orthorhombic C1 Hf2 N2 Nb2 in Imm2, No. 44 by HSE06 => unit cell volume (Z = 2) 178.3 Å³
Zr2Be2Sb in R-3m by r2SCAN => unit cell volume (hexagonal axes) 268.9 Å³, number of formula units Z 3
tetragonal Al1 La1 O5 Zr1 in P4/nmm, No. 129 by r2SCAN => cell volume V 200.2 Å³, number of formula units Z 2
trigonal Bi1 P1 Zn1 in P3m1, No. 156 by TM => cell volume (3 atoms) 61.79 Å³
cubic SrF2 by PBE+D3(BJ) => volume of the unit cell 200.5 Å³, number of formula units Z 4
trigonal I1 La1 Pt1 in P-3m1, No. 164 by vdW-DF3-opt1 => unit cell volume (6 atoms) 191.7 Å³
CoPd2Si6 in Immm by PBEsol => volume of the conventional unit cell (Z = 2) 261.8 Å³
hexagonal Mo1 Se1 Te1 in P6_3mc, No. 186 by rVV10 => unit cell volume 141.0 Å³, number of atoms in the cell 6
hexagonal Mo1 S4 W1 in P-6m2, No. 187 by PBE+D3(BJ) => cell volume (6 atoms) 104.2 Å³
cubic In1 Nb1 O4 in F-43m, No. 216 by PBEsol => unit cell volume (24 atoms) 704.2 Å³
K3DySc2O6 in C2/m by HSE06 => conventional cell volume 347.0 Å³, number of formula units Z 2
cubic In1 Li1 in Fd-3m, No. 227 by PBEsol => volume of the unit cell (16 atoms) 311.5 Å³
monoclinic C2 Sc2 Ta1 in C2/c, No. 15 by HSE06 => conventional cell volume (20 atoms) 289.2 Å³
orthorhombic Ba1 Pd1 Sr3 in Pmn2_1, No. 31 by r2SCAN+rVV10 => unit cell volume (10 atoms) 468.5 Å³
tetragonal F5 K2 P1 in I4mm, No. 107 by mBEEF => unit cell volume (Z = 2) 266.3 Å³
NaNbO3 in I41 by r2SCAN => cell volume V (40 atoms) 643.6 Å³
tetragonal Ag1 Al1 Hg2 Te4 in I-4, No. 82 by r2SCAN => conventional cell volume (16 atoms) 528.3 Å³
triclinic Mo1 Nb1 W4 in P-1, No. 2 by r2SCAN => cell volume 96.87 Å³, number of atoms in the cell 6
Cu8Ga in I4/mmm by PBEsol => volume of the conventional unit cell (18 atoms) 210.0 Å³
rhombohedral C1 Ge1 in R-3m, No. 166 by PBEsol => conventional cell volume (hexagonal axes) 148.3 Å³, number of formula units Z 6, volume per atom 12.36 Å³
Ca2P2S6 in P21/c by r2SCAN+rVV10 => conventional cell volume (20 atoms) 433.6 Å³
trigonal Pt1 S1 Se3 Ti1 in P3m1, No. 156 by PBE+D3(BJ) => unit cell volume (Z = 1) 120.8 Å³, volume per atom 20.14 Å³
brownmillerite Sr2ScGaO5 by r2SCAN => unit cell volume 510.1 Å³, number of formula units Z 4
hexagonal close-packed Zn by LAK => cell volume 30.52 Å³, number of atoms in the cell 2, volume per atom 15.26 Å³